We ran r²SCAN+rVV10 with HSE06 band edges on Cl on S's site in Sr5SeS4 (C2/m) (site 4i at 0.4 0 0.1) (remark: further charges may be stable) and found that its transition level above valence band (+1/0) is 3.24 eV and its transition level below conduction band (+1/0) is 0.05 eV. When the O vacancy in orthorhombic Cd₂BeO₃ (Cmc2₁) (site 4a at 0 0.41 0.16) is calculated with HSE (remark: further charges may be stable), the transition level above valence band (+2/+1) is 1.82 eV, the transition level below conduction band (+2/+1) is 0.33 eV, the transition level above valence band (+1/0) is 1.94 eV and the transition level below conduction band (+1/0) is 0.20 eV. When the O vacancy in tetragonal Sr₂CuGaO₃S (P4/nmm) (site 4f at 0.75 0.25 0.29) is calculated with r²SCAN with HSE06 band edges (remark: further charges may be stable), the transition level above valence band (+2/+1) is 0.94 eV, the transition level below conduction band (+2/+1) is 1.13 eV, the transition level above valence band (+1/0) is 1.01 eV and the transition level below conduction band (+1/0) is 1.05 eV. We ran r²SCAN with HSE06 band edges on H at an interstitial site in hexagonal Bi(BF₄)₃ (P6₃/m) and found that its transition level above valence band (+1/0) is 5.18 eV and its transition level below conduction band (+1/0) is 2.77 eV. We ran r²SCAN with HSE06 band edges on Al incorporated on the Zn sublattice in tetragonal ordered Mg₀.₂₅Zn₀.₇₅Se (I-42m) (site 2b at 0 0 0.5) and found that its transition level above valence band (+1/0) is 2.65 eV and its transition level below conduction band (+1/0) is 0.03 eV. When an oxygen–germanium divacancy in α-quartz GeO₂ (P3₁21) is calculated with PBE0 (remark: the host may rearrange around v_Ge–v_O(0); v_Ge–v_O(0) may not be converged; v_Ge–v_O can rearrange into a lower defect), the transition level above valence band (+1/0) is 2.47 eV and the transition level above valence band (0/-2) is 4.26 eV. When Si incorporated on the B sublattice in hexagonal BaAl(BO₃)F₂ (P-62c) is calculated with r²SCAN with HSE06 band edges (remark: further charges may be stable), the transition level above valence band (+1/-1) is 6.12 eV and the transition level below conduction band (+1/-1) is 2.18 eV. When In incorporated on the Cd sublattice in monoclinic K₃Cd₂SbO₆ (C2/m) is calculated with HSE (remark: further charges may be stable), the transition level above valence band (+1/0) is 3.28 eV and the transition level below conduction band (+1/0) is 0.05 eV.